Calculated properties

At the PBEsol+DMFT level, NiSi2P3 [Imm2] (-3% uniaxial strain along [001]) shows a Sommerfeld coefficient γ of 4.656 mJ/(mol K²). According to r2SCAN, CoMo3Zr2 [R-3m, #166] has an E_hull of 83 meV atom⁻¹, a cohesive energy of 5.59 eV/atom, a DOS at the Fermi level of 0.80 per eV per atom, a bare Sommerfeld coefficient of 11.34 mJ/(mol K²) and a mass density of 8.51 g/cm3. According to r2SCAN, HfO8Sr6 [Fm-3m, #225] has a vibrational entropy S_vib at T = 50 K of 28 J/(mol K), a vibrational entropy S_vib at T = 100 K of 104 J/(mol K), a vibrational entropy S_vib at T = 200 K of 258 J/(mol K), a vibrational entropy S_vib at T = 298 K of 380 J/(mol K), a vibrational entropy S_vib at T = 600 K of 620 J/(mol K) and a vibrational entropy S_vib at T = 1000 K of 807 J/(mol K). At the PET-OMAD-S (machine-learned potential) level, ordered In0.6Al0.4As [I-4m2, #119] shows a lowest zone-centre optic mode frequency (negative when imaginary) of 44.38 cm^-1, a mean coefficient of linear thermal expansion at T = 300 K of 5.584 ppm/K, a mean Gruneisen parameter ⟨γ⟩ (300 K) of 0.659, a C_p(300 K) of 46.56 J/(mol K) and an entropy at 298.15 K of 71.70 J/(mol K).